Crystal & Space group & System & Method & Result \\
\hline
monoclinic Au$_{9}$Pd$_{3}$Ba & C2/m & - & r²SCAN & distance between nearest gold atoms 2.71 Å; shortest Pd–Au bond length 2.71 Å; shortest Ba–Au bond length 3.27 Å \\
orthorhombic Pt$_{3}$Cs$_{2}$Se$_{4}$ & Fmmm & - & r2SCAN+rVV10 & electron effective mass m* 1.00 m₀ \\
Sc6CrTe2 & P-62m & - & r²SCAN & worst-axis ρ$_{0λ}$ 59.4 ×10⁻¹⁶ Ω m² \\
rhombohedral AsCrF$_{6}$ & R-3 & - & r2SCAN50 & computed bandgap energy 8.34 eV \\
cubic ordered Mg$_{0.75}$Hg$_{0.25}$Te & P-43m & - & r2SCAN+rVV10 with HSE06 band edges & p-type doping limit above the VBM 0.35 eV; n-type pinning energy below the conduction band minimum 0.01 eV \\
Ti4GaGe & P-6m2 & - & r²SCAN & minimum optical phonon frequency ω$_{min}$ at the Γ point (imaginary modes negative) 121.4 1/cm \\
rhombohedral SnPtSi & R-3m & - & r²SCAN & ε$_{2}$^inter(0.5 eV) 75; ε$_{2}$^inter(0.75 eV) 54; ε$_{2}$^inter(1 eV) 34; ε$_{2}$^inter(1.25 eV) 25; ε$_{2}$^inter(1.5 eV) 23; ε$_{2}$^inter(2 eV) 12 \\
rhombohedral InTe & R-3m & Vac$_\text{Te}$ center & HSE06 & E(0/-) - E$_{VBM}$ 0.63 eV; E$_{CBM}$ - E(0/-) 0.33 eV; E(-/2-) - E$_{VBM}$ 0.70 eV; E$_{CBM}$ - E(-/2-) 0.26 eV \\
orthorhombic NaKSe & Pnma & holes in the valence band & HSE06 + spin-orbit coupling & S at carrier concentration 1e+18 cm⁻³ and T = 600 K 701 uV/K; S at carrier concentration 1e+19 cm⁻³ and T = 600 K 503 uV/K; S at carrier concentration 1e+20 cm⁻³ and T = 600 K 308 uV/K; S at carrier concentration 1e+21 cm⁻³ and T = 600 K 130 uV/K \\
trigonal GaSc$_{2}$N$_{3}$ & P-3m1 & +0.5% equibiaxial strain in (0001) & r²SCAN & computed bandgap energy 1.17 eV \\
tetragonal Al$_{2}$RuTc$_{4}$Mo$_{3}$ (105) & P4/mmm & - & PBEsol & surface energy γ 2.82 J/m^2 \\
tetragonal Ba$_{3}$Na$_{2}$ & I4/mmm & - & r2SCAN+rVV10 & magnetic moment per atom 0.00 μB/atom \\
tetragonal Al$_{3}$As$_{2}$Sb & I-4m2 & external pressure of 2 GPa & PBEsol & cell volume per atom 24.2 A^3/atom \\
hexagonal Ti & P6/mmm & uniaxial strain ∥ [0001]: -1.5% & PET-MAD-S 1.6 (machine-learned potential) & minimum optical phonon frequency ω$_{min}$ at the Γ point (imaginary modes negative) 156.0 1/cm \\
cubic Ni$_{4}$MnZr (111) & F-43m & - & r²SCAN & r2SCAN molecular adsorption energy of N$_{2}$ -1.11 eV \\
Gd2Zn17 & R-3m & - & r²SCAN & DOS(E$_{F}$) 0.21 per eV per atom \\